Simulation summary

[r2SCAN shifted to the HSE06 gap] Tl2Ag2ZrS4 (C2/m): refractive index at 589 nm (along b) = 3.29, refractive index at 589 nm (nearly perpendicular to the ab plane) = 3.36, refractive index at 589 nm (at 9° from a) = 3.74
[r2SCAN+rVV10 shifted to the HSE06 gap] C12H20OS4 (P-1): refractive index at 589 nm (at 32° from a) = 1.70, refractive index at 589 nm (at 39° from b) = 1.81, refractive index at 589 nm (at 29° from c) = 1.91
[r2SCAN shifted to the HSE06 gap] Bi4V2O11 (Cm): refractive index at 589 nm (at 50° from a) = 2.32, refractive index at 589 nm (along b) = 2.33, refractive index at 589 nm (at 39° from c) = 2.34; vs experimental value: Bi2VO5.5 (alloy): refractive index 2.42 (visible range, exact wavelength not stated; sol-gel film annealed at 650 C, spectroscopic ellipsometry)
[r2SCAN shifted to the HSE06 gap+SOC] Na3BiCl6 (C2): refractive index at 589 nm (nearly perpendicular to the ab plane) = 1.87, refractive index at 589 nm (at 8° from a) = 1.90, refractive index at 589 nm (along b) = 1.90